With r2SCAN+SOC, we obtain for the half-Heusler RhHfAs (1 1 0) surface (film 12.7 angstroms in thickness) a surface ionization energy of 3.90 eV.
Calculations on the (100) surface of BaY2S4 [Pnma] with r2SCAN+rVV10 yield a surface ionization energy of 4.77 eV.
With r2SCAN+rVV10, we obtain for the caesium ruthenate (0 0 1) surface [Pnma] a surface ionization energy of 3.32 eV.
Calculations on the Cs2Zn2S3O12 (1 0 0) surface [P213] with r²SCAN yield a surface ionization energy of 6.65 eV.
With r2SCAN+rVV10, we obtain for the (100) surface of HgCdTe2 [Pbam] a surface ionization energy of 5.38 eV.
With r²SCAN, we obtain for the Mg4P6ON12 (1 0 0) surface [I-43m] (top layer a half layer of P, then Mg2N4, from the bulk band edges) a surface ionization energy of 6.52 eV.
With HSE, we obtain for the CrMn3O6 (01-12) surface [R-3] (top layer O, then O and Mn, from the bulk band edges) a surface ionization energy of 6.35 eV.
With r²SCAN, we obtain for the potassium difluorophosphate (1 0 0) surface [Pnma] (top layer a half layer of F, then PO2, F, K, a half layer of F and K, from the bulk band edges) a surface ionization energy of 8.61 eV.